Crystal & Space group & Case & Functional & Remark & Result \\
\hline
Sc$_2$SbSe & P4/mmm, no. 123 & in the unit cell of In$_2$SbSe & PBEsol & - & minimum optical phonon frequency ω$_{min}$ at the Γ point (imaginary modes negative) 46.10 cm⁻¹ \\
C$_4$O$_6$ & P2$_1$/c, no. 14 & - & rVV10 & - & optical transition energy (median) 9.381 eV \\
AgY$_2$Si$_3$ & Fmmm, no. 69 & - & r²SCAN & - & 450 nm reflectance 44 %; 550 nm reflectance 52 %; 633 nm reflectance 53 %; 650 nm reflectance 53 % \\
monoclinic C₃H₂AgN₃O₂ & No. 14 & - & r2SCAN+rVV10 & - & in-plane effective electron mass m*$_e$,∥ 3.0 m0; electron DOS effective mass 3.5 m0; effective conduction band density of states (300 K) 1.6e+20 cm⁻³; splitting between the lowest and second-lowest conduction bands 0.12 eV; valence-band hole effective mass 11 m0; in-plane m$_h$* 7.2 m0 \\
interface between CoAl and Ge(110) & - & - & r2SCAN with HSE06 band edges & this method failed its lab check & φ$_{Bn}$ 0.50 eV; φ$_{Bp}$ 0.15 eV \\
Cd3HgS2Te2 & R3m & - & MS0 & doubtful: it includes the strain energy of another functional's geometry & formation energy from the elements -0.4 eV per atom \\
Rb2SnW3O12 & C2 & - & r²SCAN & - & formation energy from the elements -2.3 eV per atom \\
Rh$_3$Ca$_2$P & P4$_1$32, no. 213 & spin-orbit: if heavy & r²SCAN & - & electrical resistivity of a square nanowire 8 nm wide at 300 K (r2SCAN, with any SOC correction) 98.0 μΩ cm \\
monoclinic C₃H₉AlCl₂OSi & No. 14 & - & r2SCAN+rVV10 & - & formation energy from the elements -0.8 eV per atom \\
Li3LaCe2S6 & C2/m & - & r²SCAN & - & avg. Bader charge (Li) 0.92 e; avg. Bader charge (La) 1.90 e; avg. Bader charge (Ce) 1.86 e; avg. Bader charge (S) -1.40 e \\
Sn2HgS3 & I4/mmm & neutral Sn-on-S antisite (next to 4 Hg and 2 Sn), 30-atom cell, from the pure elements & r²SCAN & - & energy of formation -0.1 eV \\
RuNbTa$_3$ & C2/m, no. 12 & - & r²SCAN & - & orbital-resolved DOS at E$_F$ for Ta 5d (eV⁻¹ per Ta atom) 0.47; orbital-resolved DOS at E$_F$ for Nb 4d (eV⁻¹ per Nb atom) 0.46; orbital-resolved DOS at E$_F$ for Ru 4d (eV⁻¹ per Ru atom) 0.29 \\